{"formula": "C11H14Cl2F4N2OOs", "sg": "P-1", "case": "189Os Mössbauer spectrum", "xc": "r2SCAN+rVV10", "mean isomer shift against a source of ¹⁸⁹Ir [mm/s]": 1.18}